DFT results

monolayer GaGeTe stacked on monolayer MoSeS / HSE06 with r2SCAN's spin-orbit shift / calculated lower sheet's gap 1.94 eV / calculated upper sheet's gap 1.58 eV
YOI on phosphorene / HSE06 with r2SCAN's spin-orbit shift / calculated lower sheet's gap 1.55 eV / calculated upper sheet's gap 4.44 eV